According to PBE, YSc2In2N5 (space group I4mm) has a volume of the unit cell of 256.5 Å³ and a number of atoms in the cell of 20. According to HSE06, calcite-type FeBO3 has a volume of the unit cell (hexagonal axes) of 268.5 Å³, a number of atoms in the cell of 30 and a volume per atom of 8.950 Å³. According to PET-OMat-S (machine-learned potential), CSi3 (space group No. 115) has a volume of the unit cell of 59.57 Å³ and a number of formula units Z of 1. According to LDA, ZrS2 (space group P-3m1) has a volume of the unit cell of 62.78 Å³ and a number of atoms in the cell of 3. At the rigid-ion Morse (force field) level, SnGeSi6O16 (space group No. 5) shows a volume of the unit cell of 712.2 Å³ and a number of atoms in the cell of 48. According to LDA, Ti2CoSi2 (space group P4/mbm) has a volume of the unit cell (Z = 2) of 131.5 Å³. At the r²SCAN level, Li2MgPb (space group Fm-3m) shows a volume of the unit cell (16 atoms) of 307.9 Å³. According to PET-OMAD-S (machine-learned potential), Sr2SbBr (space group No. 166) has a volume of the unit cell (hexagonal axes) of 423.7 Å³ and a number of formula units Z of 3. According to PBEsol, NaMnO2 (space group P-1) has a volume of the unit cell (4 atoms) of 42.75 Å³. At the PBEsol0 level, CrSbF6 (space group No. 148) shows a volume of the unit cell (hexagonal axes, Z = 3) of 372.2 Å³ and a volume per atom of 15.51 Å³. According to MACE-MPA-0 (machine-learned potential), InGaAlAs3 (space group Cc) has a volume of the unit cell (24 atoms) of 610.6 Å³. According to r²SCAN, BaLi4P2 (space group No. 166) has a volume of the unit cell (hexagonal axes) of 403.6 Å³, a number of formula units Z of 3 and a volume per atom of 19.22 Å³. According to HISS, CuAgIr4 (space group No. 38) has a volume of the unit cell of 168.3 Å³ and a number of formula units Z of 2. At the PBEsol level, LaBr2I (space group No. 11) shows a volume of the unit cell (Z = 2) of 259.9 Å³. According to PET-OMat-S (machine-learned potential), Ga3NiSr (space group No. 107) has a volume of the unit cell of 196.9 Å³ and a number of atoms in the cell of 10. According to r²SCAN, CaZnMn2N4 (space group R3m) has a volume of the unit cell (hexagonal axes) of 249.1 Å³ and a number of atoms in the cell of 24.